Computed values

BiNiO3 [P-1] by r2SCAN+U, with HSE06's ε∞ => highest vibration at Γ, with the longitudinal shift 589 cm⁻¹, largest principal refractive index 2.65